First-principles data

According to r2SCAN, Au6MgLi5 (space group P2/m) has a first-neighbor distance r(Li–Au) of 2.66 Å and a first-neighbor distance r(Mg–Au) of 2.75 Å. At the r2SCAN level, Sc5ZrNi4 (space group P4/mmm) shows a g(EF) of 0.73 per eV per atom. According to r2SCAN+rVV10, AuPtTe4 (space group C2/m) has a bulk modulus K of 61 GPa. At the r2SCAN+rVV10 with HSE06 band edges level, the Cr2O3(10-11)/BaTe(100) interface shows a valence band offset of Cr2O3 with respect to BaTe of -1.72 eV and a conduction band offset of Cr2O3 with respect to BaTe of 0.785 eV. At the r2SCAN level, In2Rh6C (space group Fm-3m) shows a Bader partial charge averaged over Rh sites of -0.18 e, a Bader partial charge averaged over In sites of 0.85 e and a Bader partial charge averaged over C sites of -0.62 e. At the r2SCAN+rVV10 level, Co(0001) on NaF(001) (rock salt structure) (remark: this method failed a lab check: a work of adhesion's change between two substrates) shows a work of separation W_sep of 0.40 J/m^2, a work of adhesion (lesser of the work of separation and twice the metal surface energy) of 0.40 J/m^2 and a Young's contact angle of 147 °. According to r2SCAN, VCuGe2 (space group P4/nmm) has a heat of formation of -0.10 eV atom⁻¹. According to r2SCAN, Al12Mg16Si (space group Cm) has a g(EF) of 0.37 per eV per atom. At the r2SCAN level, Gd2Ba3O7 (space group I4/mmm) shows a bulk modulus K of 95 GPa. According to r2SCAN, the (01-15) surface of Nb4Ru (space group R-3m) has a WF of 4.42 eV. At the r2SCAN level, Al3FeHf3Si2 (space group P-62m) shows a g(EF) of 0.55 per eV per atom. According to r2SCAN, ZnBiF5 (space group C2/c) has an effective mass of electrons of 0.76 m_0.